Simulation summary

r²SCAN-L predicts that tetragonal AlInPt in P4/nmm, #129 has a unit cell volume (Z = 2) of 118.2 Å³.

DFT (PBEsol) gives triclinic Al3As4In in P1, #1 a cell volume V of 192.3 Å³ and a number of atoms in the cell of 8.

r2SCAN meta-GGA predicts that hexagonal Ga2PdPtTi2 in P-6m2, #187 has a cell volume of 90.96 Å³ and a number of atoms in the cell of 6.

r2SCAN meta-GGA predicts that orthorhombic Gd2O5Sn in Pnma, #62 has a cell volume of 470.1 Å³ and a number of atoms in the cell of 32.

MACE-MPA-0 (machine-learned potential) gives orthorhombic CuSi in Immm, #71 a cell volume V of 113.5 Å³, a number of atoms in the cell of 8 and a volume per atom of 14.18 Å³.

r2SCAN meta-GGA gives hexagonal Pr7Pt3 in P6_3mc, #186 a unit cell volume (Z = 2) of 595.2 Å³.

rVV10 gives Ga2SnSi3O11 in P1 a unit cell volume (17 atoms) of 236.7 Å³.

r2SCAN meta-GGA predicts that Mg2AlGa3O8 in Cm has a unit cell volume (28 atoms) of 256.5 Å³ and a volume per atom of 9.160 Å³.

PET-OMat-S (machine-learned potential) gives tetragonal Al3Cu2Ni in P4/mmm, #123 a unit-cell volume of 76.58 Å³, a number of atoms in the cell of 6 and a volume per atom of 12.76 Å³.

PET-OMAD-S (machine-learned potential) predicts that tetragonal Bi4GaIn3 in P-4m2, #115 has a conventional cell volume of 290.6 Å³ and a number of formula units Z of 1.

PET-MAD-S 1.6 (machine-learned potential) gives rhombohedral Al6As3GaP4 in R3m, #160 a unit cell volume (hexagonal axes, Z = 3) of 903.3 Å³.

PET-OMat-S (machine-learned potential) gives tetragonal Mg3RuSc4 in P4/mmm, #123 a cell volume V of 176.2 Å³ and a number of formula units Z of 1.

DFT (PBE) gives CoBrCl in Pmm2 a cell volume V (Z = 1) of 91.98 Å³ and a volume per atom of 30.66 Å³.

MACE-MPA-0 (machine-learned potential) predicts that tetragonal C2TaV in P4/mmm, #123 has a conventional cell volume (Z = 1) of 40.79 Å³.

r2SCAN meta-GGA gives Sc9Cl11 in Amm2 a unit-cell volume of 1086 Å³ and a number of formula units Z of 2.

r2SCAN meta-GGA predicts that orthorhombic GaO2Rb in Pbca, #61 has a volume of the unit cell (Z = 16) of 1037 Å³.